{"formula": "Na2Ba3", "sg": "I4/mmm", "xc": "G₀W₀@r2SCAN", "lifetime of electrons at 2 eV by G0W0 [fs]": 2.4, "inelastic mean free path of electrons at 2 eV by G0W0 [nm]": 0.5, "inelastic mean free path of electrons at 5 eV by G0W0 [nm]": 0.2, "lifetime of holes at 2 eV by G0W0 [fs]": 1.1, "inelastic mean free path of holes at 2 eV by G0W0 [nm]": 0.6}
{"formula": "Cu3In", "sg": "I4/mmm", "case": "start: r²SCAN", "xc": "G₀W₀@r2SCAN", "lifetime of electrons at 2 eV by G0W0 [fs]": 21.0, "inelastic mean free path of electrons at 2 eV by G0W0 [nm]": 23.2, "lifetime of holes at 2 eV by G0W0 [fs]": 25.2, "inelastic mean free path of holes at 2 eV by G0W0 [nm]": 7.5, "inelastic mean free path of electrons at 5 eV by G0W0 [nm]": 5.3}
{"formula": "L12 Cu₃Au", "sg": "Pm3̄m, No. 221", "xc": "G₀W₀@r2SCAN", "lifetime of electrons at 2 eV by G0W0 [fs]": 14.0, "inelastic mean free path of electrons at 2 eV by G0W0 [nm]": 19.8, "inelastic mean free path of electrons at 5 eV by G0W0 [nm]": 3.36, "lifetime of holes at 2 eV by G0W0 [fs]": 20.7, "inelastic mean free path of holes at 2 eV by G0W0 [nm]": 4.0}